We ran r2SCAN on Ba5Al5Bi in P-6m2, No. 187 and found that its solar absorptance of an opaque sample is 49 %, its T_lum (film thickness 10 nm) is 28 %, its width of the energy range where the principal components of Re ε differ in sign is 0.00 eV and its ⟨ε2^inter⟩ (800–2500 nm) is 23.
When SrCaZn2Sn2 in P-3m1, No. 164 is calculated with r2SCAN, the solar absorptance of an opaque sample is 47 %, the T_lum (film thickness 10 nm) is 19 %, the width of the energy range where the principal components of Re ε differ in sign is 0.00 eV and the ⟨ε2^inter⟩ (800–2500 nm) is 13.
When Ca2Pt2AsP in Pmc21 is calculated with r2SCAN, the solar absorptance of an opaque sample is 56 %, the T_lum (film thickness 10 nm) is 26 %, the width of the energy range where the principal components of Re ε differ in sign is 0.00 eV and the ⟨ε2^inter⟩ (800–2500 nm) is 5.0.
When La4GeSiSe2 in Imma, No. 74 is calculated with r2SCAN+rVV10, the solar absorptance of an opaque sample is 64 %, the T_lum (film thickness 10 nm) is 48 %, the width of the energy range where the principal components of Re ε differ in sign is 0.00 eV and the ⟨ε2^inter⟩ (800–2500 nm) is 15.